Calculated properties

DFT (PBEsol) predicts that Y2RuCo3 [R-3m] has a minimum optical phonon frequency ω$_{min}$ at the Γ point (imaginary modes negative) of 88.80 cm-1. SevenNet-l3i5 (machine-learned potential) gives CaPdBi$_{2}$O$_{6}$ (calcium palladium bismuth oxide) [R3, No. 146] a minimum optical phonon frequency ω$_{min}$ at the Γ point (imaginary modes negative) of 82.64 cm-1. DFT (PBEsol) gives Sr2CAs2ClBr [Cm] (-0.5% uniaxial strain along [010]) a minimum optical phonon frequency ω$_{min}$ at the Γ point (imaginary modes negative) of 33.17 cm-1. DFT (PBEsol) predicts that KRhSe$_{2}$ (potassium rhodium selenide) [R3m, No. 160] has a minimum optical phonon frequency ω$_{min}$ at the Γ point (imaginary modes negative) of 98.98 cm-1, a mean phonon thermal conductivity κ$_{ph}$ at a temperature of 300 K of 5.626 W/m-K, a lattice thermal conductivity κ$_{⊥}$ (normal to c) at 300 K of 7.414 W/m-K, a phonon thermal conductivity along the c-axis at 300 K of 2.049 W/m-K and a directionally averaged lattice thermal conductivity at 300 K without isotope scattering of 5.731 W/m-K. DFT (PBEsol) gives Ru$_{2}$GeSn [P4/mmm, No. 123] a minimum optical phonon frequency ω$_{min}$ at the Γ point (imaginary modes negative) of 105.6 cm-1, an e-ph resistivity at 300 K (I ∥ ab) of 9.109 μΩ-cm, a phonon-limited electrical resistivity ρ$_{c}$ at 300 K of 11.85 μΩ-cm, a λ of 0.272 and a mean free path of electrons at 300 K of 19.27 nm. PET-MAD-S 1.6 (machine-learned potential) gives AlGaNP [P1, No. 1] ([100] axis strained uniaxially by +0.75%) a minimum optical phonon frequency ω$_{min}$ at the Γ point (imaginary modes negative) of 117.9 cm-1. r2SCAN meta-GGA gives the W-Al compound W$_{3}$Al$_{4}$ [I4/mmm, No. 139] (lattice parameters set to W$_{3}$Si$_{4}$ values) a minimum optical phonon frequency ω$_{min}$ at the Γ point (imaginary modes negative) of 92.13 cm-1. DFT (PBEsol) predicts that Gd2S3-type yttrium oxide [Pnma, No. 62] has a minimum optical phonon frequency ω$_{min}$ at the Γ point (imaginary modes negative) of 73.20 cm-1, an average ε$_{∞}$ of 4.844 and a directionally averaged long-wavelength refractive index of 2.201. Measurements on Y2O3 (Ia-3) find an electronic permittivity of 3.72 (square of refractive index) and a refractive index of 1.87 (at 5000 nm). r2SCAN meta-GGA gives lanthanum copper oxysulfide [Cmme, No. 67] a minimum optical phonon frequency ω$_{min}$ at the Γ point (imaginary modes negative) of 51.43 cm-1. DFT (PBEsol) gives Ca2SrBr6 [P-62m] a minimum optical phonon frequency ω$_{min}$ at the Γ point (imaginary modes negative) of -67.52 cm-1, an average ε$_{∞}$ of 4.126, a directionally averaged long-wavelength refractive index of 2.031 and an optical anisotropy Δn (n$_{e}$ − n$_{o}$) of -0.010. r2SCAN meta-GGA gives SrAgRhH$_{6}$ (strontium silver rhodium hydride) [F-43m, No. 216] a minimum optical phonon frequency ω$_{min}$ at the Γ point (imaginary modes negative) of 46.14 cm-1, an average ε$_{∞}$ of 4.793, a directionally averaged long-wavelength refractive index of 2.189 and an optical anisotropy Δn (n$_{e}$ − n$_{o}$) of 0.000. WC gives the Pd-Zn compound Pd$_{3}$Zn [Pm-3m, No. 221] (+1.5% equibiaxial strain in (001), other strain components zero) a minimum optical phonon frequency ω$_{min}$ at the Γ point (imaginary modes negative) of 122.9 cm-1. HSE06 hybrid DFT gives Hf$_{2}$CAs [P6$_{3}$/mmc, No. 194] a minimum optical phonon frequency ω$_{min}$ at the Γ point (imaginary modes negative) of 81.77 cm-1. r2SCAN meta-GGA gives the Ba-Sr-Cd compound BaSr$_{2}$Cd [I4/mmm, No. 139] a minimum optical phonon frequency ω$_{min}$ at the Γ point (imaginary modes negative) of 40.92 cm-1. HSE06 hybrid DFT gives BaCu$_{2}$O$_{3}$ (barium copper oxide) [Cmmm, No. 65] a minimum optical phonon frequency ω$_{min}$ at the Γ point (imaginary modes negative) of 108.8 cm-1. AM05 predicts that Ba2P2O7 [C2/m] has a minimum optical phonon frequency ω$_{min}$ at the Γ point (imaginary modes negative) of -73.54 cm-1. DFT (PBEsol) predicts that the La-Pt-Ga compound La$_{2}$PtGa [Amm2, No. 38] has a minimum optical phonon frequency ω$_{min}$ at the Γ point (imaginary modes negative) of 65.34 cm-1. r2SCAN meta-GGA gives HgZn$_{4}$S$_{4}$Se [R3m, No. 160] a minimum optical phonon frequency ω$_{min}$ at the Γ point (imaginary modes negative) of 21.88 cm-1. DFT (PBEsol) predicts that the Ti-V-Sn compound TiV$_{2}$Sn [Ama2, No. 40] has a minimum optical phonon frequency ω$_{min}$ at the Γ point (imaginary modes negative) of 71.79 cm-1. r²SCAN+D3(BJ) predicts that orthorhombic mercuric oxide ([100] axis strained uniaxially by +1.5%) has a minimum optical phonon frequency ω$_{min}$ at the Γ point (imaginary modes negative) of 38.56 cm-1. DFT (PBEsol) predicts that BaSrCaFeO$_{5}$ [Imm2, No. 44] (at 2 GPa) has a minimum optical phonon frequency ω$_{min}$ at the Γ point (imaginary modes negative) of 87.21 cm-1. r2SCAN meta-GGA gives the La-Sc compound La$_{4}$Sc [R-3m, No. 166] (at 1 GPa) a minimum optical phonon frequency ω$_{min}$ at the Γ point (imaginary modes negative) of 24.69 cm-1. DFT (PBEsol) gives silicon diselenide [Fdd2, No. 43] a minimum optical phonon frequency ω$_{min}$ at the Γ point (imaginary modes negative) of 24.46 cm-1. HSE06 hybrid DFT predicts that Nb3Au [Pm-3n] (+3% biaxial strain in the (111) plane) has a minimum optical phonon frequency ω$_{min}$ at the Γ point (imaginary modes negative) of 70.92 cm-1.